Simulation summary

At the r2SCAN+rVV10 level, Ti2Te3S [Pm] shows a shear modulus of 19.2 GPa, a Young's modulus of 47.2 GPa, a Poisson ratio of 0.23, a density of 5.48 g/cm³, a hydrostatic bulk modulus of 24.5 GPa and a universal anisotropy index of 2.4.

At the HSE06 level, Tl₂LuSc₅Te₁₀ [Pm] shows a net magnetic moment of 0.00 μB/atom.

According to r2SCAN, CdS₂O₇ [P2₁/c] has a vibrational free energy (50 K) of 94 meV/atom, a vibrational free energy (100 K) of 91 meV/atom, a vibrational free energy (200 K) of 80 meV/atom, a vibrational free energy (298 K) of 63 meV/atom, a vibrational free energy (600 K) of -20 meV/atom and a vibrational free energy (1000 K) of -181 meV/atom.

At the HSE06 + SOC level, Al0.25Ga0.75N/AlN on Al0.625Ga0.375N(10−10) shows an electron barrier from the first layer into the second of 0.943 eV, a computed first layer's gap of 3.89 eV and a computed second layer's gap of 5.53 eV.

At the r2SCAN0 level, perovskite YTiO₃ shows an isotropic shear modulus of 77.6 GPa, an isotropic Young's modulus of 206 GPa, an isotropic Poisson's ratio of 0.328, an elastic constant C11 of 325 GPa, an elastic constant C12 of 173 GPa and an elastic constant C13 of 169 GPa.

According to r2SCAN, Sc3CoGa3Si2 [P-62m] has a computed band gap of 0.00 eV.

At the r2SCAN+rVV10 shifted to the HSE06 gap level, MgBi [P2₁2₁2₁] shows a computed onset above band gap of 0.13 eV, an onset of direct absorption at 10 per μm of 1.03 eV, a direct absorption at 589 nm of 55 per μm and an efficiency of an ideal solar cell 0.5 μm thick by direct absorption of 5.8 %.

At the r2SCAN level, Zr₃InB [Pm3̄m] shows a plasma frequency of 3.41 eV, a rms Fermi velocity of 4.00 ×10⁵ m/s and a resistivity times mean free path of 17.4 ×10⁻¹⁶ Ω m².

According to HSE06, Dy on Rb's site in rock-salt RbH [Fm-3m] (remark: further charges may be stable; 4f levels left out) has a transition level above valence band (+2/+1) of 2.76 eV and a transition level below conduction band (+2/+1) of 1.14 eV.

At the r2SCAN level, Sc2PtAl [P4/mmm] shows an elastic constant (C11) of 156 GPa, an elastic constant (C12) of 106 GPa, an elastic constant (C13) of 80.4 GPa, an elastic constant (C33) of 140 GPa, an elastic constant (C44) of 69.4 GPa and an elastic constant (C66) of 79.8 GPa.

At the MACE-MPA-0 (machine-learned potential) level, Ni₂PtI₉ [P3] (remark: doubtful: the cell and its end members may not have kept one structure) shows an energy of mixing from PtI3 and NiI3 in the P321 structure of -12.05 meV/atom.

According to r2SCAN+rVV10, Nb₂C(100) on a LaNi₂(111) substrate has a work of separation of 3.14 J/m², a shortest distance across of 2.02 Å and a contact potential of 0.499 eV.

According to r2SCAN, a (101̄3)-oriented surface of LiBaP [P6₃/mmc] has a surface energy of 0.68 J/m2.

At the LDA level, a neutral vacant Zr site in Y₅Zr₃N₈ [R3̄m] (simulation box of 32 atoms) shows a density of states within about 0.4 eV of the Fermi level of 0.122 states/eV per atom.

According to optB88-vdW, Mg₂Zn₃Al₂ [C2/m] has a density of states within about 0.2 eV of the Fermi level of 0.297 states/eV per atom.

At the r2SCAN level, ZrNbZn₆ [P4/mmm] shows a density of 7.665 g/cm³, a mean distance to the nearest neighbour of 2.770 Å, a lattice constant a of 3.968 Å, a lattice constant c of 7.933 Å and a mean distance from the Zr site to its 12 nearest neighbours of 2.837 Å.

According to r2SCAN with HSE06 band edges, a vacant Cu site in BaCuSF [P4/nmm] (at the chemical potential limit most favorable to the defect) has a formation energy with Fermi level in mid gap of -0.66 eV.

According to r2SCAN, CaCu5AlGa [Cmcm] has a formation energy of -0.04 eV/atom.

According to r2SCAN+rVV10, K₆OBr₄ [R3̄c] has an electron density of states mass of 0.41 m_e, an effective density of conduction states at 300 K of 6.5e+18 per cm³, a distance to the next conduction band of 1.49 eV, a hole mass of 18 m_e, a hole density of states mass of 15 m_e and an effective density of valence states at 300 K of 1.5e+21 per cm³.

According to r2SCAN with HSE06 band edges, interstitial O in Ba₃SrO₄ [Cmmm] (remark: further charges may be stable) has a zero phonon line (electron capture at charge -1) of 1.80 eV.

According to HSE06, NbMo₁₅ [Pm3̄m] has a computed band gap of 0.00 eV.

According to r2SCAN+rVV10, C32H20N4 [P-1] has an energy above hull of 232 meV/atom, a cohesive energy of 5.50 eV/atom and a density of 1.36 g/cm³.

According to r2SCAN, Zn₄O(AsO₄)₂ [P2₁/c] has a formation energy of -1.54 eV/atom.

At the HSE12s level, the (100) surface of Au2PdSn [I-4m2] (4.1 Å film) shows a computed band gap of 0.00 eV.

At the r2SCAN level, GdY₁₅O₂₄ [C2] shows an electrons per atom (filled shells, O 2p) of 4.9 and a band centre from the valence band top (filled shells, O 2p) of -1.43 eV.

According to r2SCAN, Cs2SiO2(OH)2 [P-1] has a formation energy of -2.00 eV/atom.

At the r2SCAN+rVV10 level, CoScVS₄ [P4₁22] shows a largest atomic moment of 1.66 μB, a magnetisation of 0.27 T, a size of the spin polarisation at Fermi level of 100 % and a lead of parallel spins over the best other order of 4 meV per magnetic atom.

At the r2SCAN level, Ta₃Re [P4/mmm] shows a formation energy of -0.29 eV/atom.

According to r2SCAN, MgZn₂(AsO₄)₂ [P2₁/c] has an electrons per atom (filled shells, O 2p) of 5.1 and a band centre from the valence band top (filled shells, O 2p) of -2.48 eV.

According to r2SCAN+rVV10, CaHfBi2 [R-3m] has a field gradient Vzz (Ca) of 0.21 ×10²¹ V/m², a field gradient's asymmetry (Ca) of 0.00, a quadrupole coupling size (Ca) of 0.206 MHz, a highest NQR line (Ca) of 0.044 MHz, a field gradient Vzz (Hf) of -6.51 ×10²¹ V/m² and a field gradient's asymmetry (Hf) of 0.00.

At the r2SCAN level, Ti5Se4 [I4/m] shows a formation energy of -1.18 eV/atom.

According to r2SCAN + SOC, Na₂YScS₄ [P2/m] has a r2SCAN gap with the coupling of 2.25 eV.